{"formula": "Ba6HfO8", "sg": "Fm-3m", "case": "at 2 GPa", "xc": "PET-MAD-S 1.6 (machine-learned potential)", "average volume per atom [Å³/atom]": 20}
{"formula": "AlNS2Cl6", "sg": "P21/m, monoclinic", "xc": "r²SCAN+rVV10", "electron effective mass along [010] [m₀]": 2.1}
{"formula": "TiCoLiSe3", "sg": "P21/m, monoclinic", "xc": "r2SCAN meta-GGA", "effective mass of holes in the b direction [m₀]": 0.88, "hole effective mass at 2° from [101] [m₀]": 1.1, "hole effective mass at 18° from [10−1] [m₀]": 15}
{"formula": "TaPt6Sb", "sg": "P4/mmm", "xc": "DFT (PBEsol)", "average volume per atom [Å³/atom]": 16}
{"formula": "Sn2Ga3RhY3", "sg": "P-62m, hexagonal", "xc": "r2SCAN meta-GGA", "magnitude of the Ga quadrupole coupling constant [MHz]": 38.6, "position of the highest-frequency peak in the gallium NQR spectrum [MHz]": 19.3, "EFG Vzz (Sn) [×10²¹ V/m²]": -17.5, "EFG asymmetry parameter η at the Sn site": 0.00}
{"formula": "AlAgCu2Sc4", "sg": "R-3m, rhombohedral", "xc": "r2SCAN meta-GGA", "EFG Vzz (Cu) [×10²¹ V/m²]": 0.43, "EFG asymmetry parameter η at the Cu site": 0.00, "magnitude of the Cu quadrupole coupling constant [MHz]": 2.28, "position of the highest-frequency peak in the copper NQR spectrum [MHz]": 1.14, "EFG Vzz (Ag) [×10²¹ V/m²]": -0.42, "EFG asymmetry parameter η at the Ag site": 0.00}
{"formula": "RhBa4I2Cl", "sg": "P2/m, monoclinic", "xc": "r²SCAN+rVV10", "optical absorption per unit volume of a small spherical particle in water between 400 and 700 nm [μm²/μm³]": 17, "optical absorption per unit volume of a small spherical particle in water between 700 and 1350 nm [μm²/μm³]": 12}
{"formula": "Ga3InAs3Sb", "sg": "Pm, monoclinic", "xc": "HSE06 hybrid DFT", "lowest optical phonon frequency at Γ (imaginary shown as negative) [cm⁻¹]": 45.71}
{"formula": "ZnRuLa", "sg": "P-6m2, hexagonal", "xc": "DFT-LDA", "average DOS within approximately ±0.2 eV of the Fermi level [states/eV per atom]": 0.629}
{"formula": "Y2WO6", "sg": "P2/c", "case": "Cr on Y's site", "xc": "r²SCAN, against HSE06's band edges", "donor transition level below the conduction band minimum [eV]": 2.98, "acceptor CTL w.r.t. VBM [eV]": 4.13, "depth of the defect's deepest level from the nearer band edge [eV]": 1.86}
{"formula": "Mo2WTe4Se2", "sg": "P3m1, trigonal", "case": "electrons in the conduction band", "xc": "HSE06 with spin–orbit coupling", "absolute Seebeck coefficient S(T = 300 K) at doping level N = 1e+18 cm⁻³ [μV/K]": -434, "absolute Seebeck coefficient S(T = 300 K) at doping level N = 1e+19 cm⁻³ [μV/K]": -245, "absolute Seebeck coefficient S(T = 300 K) at doping level N = 1e+20 cm⁻³ [μV/K]": -74}
{"formula": "RePb2F8", "sg": "P-1, triclinic", "xc": "r²SCAN+rVV10", "hole DOS mass mdh [m₀]": 9.5, "valence band effective density of states Nv at 300 K [per cm³]": 7.3e+20, "splitting between the top valence band and the next same-spin band [eV]": 0.00}
{"formula": "AuAg3SeS", "sg": "I213, cubic", "case": "H at an interstitial site", "xc": "HSE06 hybrid DFT", "(0/+) donor level above the valence band [eV]": 1.00, "(0/+) donor level below the conduction band [eV]": 0.00}
{"formula": "Li4K2PSb", "sg": "Pmm2, orthorhombic", "xc": "PET-MAD-S 1.6 (machine-learned potential)", "Hill shear modulus [GPa]": 14.98, "E_VRH [GPa]": 36.63, "νH": 0.222, "longitudinal acoustic velocity (polycrystalline average) [km s⁻¹]": 4.350, "speed of sound (shear waves, polycrystal) [km s⁻¹]": 2.599, "Debye temperature from elastic constants [K]": 296.0}
{"formula": "RhAsP", "sg": "P21/c", "case": "electrons", "xc": "HSE06 with spin–orbit coupling", "(S²σ/τ)_max at T = 300 K [×10¹⁰ W/(m K² s)]": 39, "(S²σ/τ)_max at T = 600 K [×10¹⁰ W/(m K² s)]": 80, "(S²σ/τ)_max at T = 900 K [×10¹⁰ W/(m K² s)]": 100}
{"formula": "Sr2CuRhO5", "sg": "Cmc21", "xc": "r2SCAN meta-GGA", "root-mean-square displacement of Sr along one axis at 298 K [Å]": 0.082, "root-mean-square displacement of Cu along one axis at 298 K [Å]": 0.107, "root-mean-square displacement of Rh along one axis at 298 K [Å]": 0.067, "root-mean-square displacement of O along one axis at 298 K [Å]": 0.090}
{"formula": "trisilver arsenate (Ag3AsO4)", "sg": "R3c, rhombohedral", "case": "hole transport", "xc": "r²SCAN with spin–orbit coupling", "remark": "The undoped crystal's own electrons and holes change the coefficient by 10 μV/K or more up to 10¹⁸ per cm³ at 300 K, up to 10²⁰ at 600 K and up to 10²⁰ at 900 K, and the second set's often at heavier doping and lower temperature too. Those values, of which some even have their sign reversed, hang on the gap, and on giving electrons and holes the same relaxation time. r2SCAN usually makes a gap too narrow. HSE06 gives these bands a gap of 1.40 eV", "absolute Seebeck coefficient S(T = 300 K) at doping level N = 1e+18 cm⁻³ [μV/K]": 691, "absolute Seebeck coefficient S(T = 300 K) at doping level N = 1e+19 cm⁻³ [μV/K]": 506, "absolute Seebeck coefficient S(T = 300 K) at doping level N = 1e+20 cm⁻³ [μV/K]": 310, "absolute Seebeck coefficient S(T = 300 K) at doping level N = 1e+21 cm⁻³ [μV/K]": 127}
{"formula": "CdCs2GeCl6", "sg": "Fm-3m, cubic", "xc": "vdW-DF3-opt2", "lowest optical phonon frequency at Γ (imaginary shown as negative) [cm⁻¹]": 30.95}
{"formula": "VMgO2", "sg": "Fd-3m, cubic", "xc": "r²SCAN+U", "conduction-band effective mass [m₀]": 0.40}
{"formula": "C10H8N8Pt", "sg": "C2/c", "xc": "r²SCAN+rVV10", "avg. Bader charge (Pt) [e]": 0.84, "avg. Bader charge (C) [e]": 0.20, "avg. Bader charge (N) [e]": -0.47, "avg. Bader charge (H) [e]": 0.12}
{"formula": "Zr3Hf3GeSb2", "sg": "P-62m, hexagonal", "xc": "r2SCAN meta-GGA", "Hf 5d projected DOS at the Fermi level (states/eV per Hf atom)": 0.39, "Zr 4d projected DOS at the Fermi level (states/eV per Zr atom)": 0.47, "Ge 4s projected DOS at the Fermi level (states/eV per Ge atom)": 0.005, "Ge 4p projected DOS at the Fermi level (states/eV per Ge atom)": 0.053, "Sb 5s projected DOS at the Fermi level (states/eV per Sb atom)": 0.004, "Sb 5p projected DOS at the Fermi level (states/eV per Sb atom)": 0.054}
{"formula": "AuSrSbSe3", "sg": "P21/m, monoclinic", "xc": "r²SCAN+rVV10", "DOS at the Fermi level (SOC included) [per eV per atom]": 0.07}
{"formula": "ZnNb4C2Sb", "sg": "P-6m2, hexagonal", "xc": "r2SCAN meta-GGA", "Drude plasma energy ħΩ_p [eV]": 3.03, "RMS Fermi velocity [×10⁵ m/s]": 3.69, "interconnect figure of merit ρλ [×10⁻¹⁶ Ω m²]": 21.7, "minimum plasma frequency [eV]": 2.96, "largest principal value of ωp [eV]": 3.17, "product of resistivity and electron mean free path along the most favourable axis [×10⁻¹⁶ Ω m²]": 18.9}
{"formula": "FeLaRaO4", "sg": "I4mm, tetragonal", "xc": "r²SCAN+U", "net magnetization [μB per atom]": 0.0}
{"formula": "Nb3SBr7", "sg": "P3m1, trigonal", "xc": "r²SCAN+rVV10", "avg. Bader charge (Nb) [e]": 1.54, "avg. Bader charge (S) [e]": -0.87, "avg. Bader charge (Br) [e]": -0.54}
{"formula": "Al2ZnMg", "sg": "I4/mmm, tetragonal", "xc": "r2SCAN meta-GGA", "DOS at the Fermi level [per eV per atom]": 0.34}
{"formula": "NaAlF4(010)/Si(100) interface", "xc": "r²SCAN+rVV10", "work per unit area to separate the interface into two free surfaces [J/m2]": 0.177, "shortest nearest-neighbor distance across the interface [Å]": 3.05, "potential step due to the interface dipole [eV]": -0.679}
{"formula": "Ga3InSc4", "sg": "Pmm2, orthorhombic", "xc": "r2SCAN meta-GGA", "Ga 4s orbital occupancy per atom": 1.2, "DOS-weighted average of E − EF over occupied Ga 4s states [eV]": -6.34, "Ga 4p orbital occupancy per atom": 2.6, "DOS-weighted average of E − EF over occupied Ga 4p states [eV]": -2.14}
{"formula": "Re2N", "sg": "P63/mmc, hexagonal", "xc": "r2SCAN meta-GGA", "interband contribution to ε2 at 0.5 eV": 18, "interband contribution to ε2 at 0.75 eV": 18, "interband contribution to ε2 at 1 eV": 21, "interband contribution to ε2 at 1.25 eV": 21, "interband contribution to ε2 at 1.5 eV": 31, "interband contribution to ε2 at 2 eV": 24}
{"formula": "SnGaZr4", "sg": "P4/mcc, tetragonal", "xc": "r2SCAN meta-GGA", "E_f [eV/atom]": -0.5}
{"formula": "dilanthanum triselenide (La2Se3)", "sg": "P21/m, monoclinic", "case": "600 K", "xc": "r²SCAN+rVV10", "frequency at which the normalised accumulated lattice thermal conductivity for 100 nm crystallites reaches 50% [cm⁻¹]": 53, "frequency at which the normalised accumulated lattice thermal conductivity for 100 nm crystallites reaches 90% [cm⁻¹]": 136}
{"formula": "Rh2MgSc3(101) slab", "sg": "P4/mmm, tetragonal", "case": "Rh-terminated, with Sc beneath", "xc": "r2SCAN meta-GGA", "E_vac − EF [eV]": 3.6}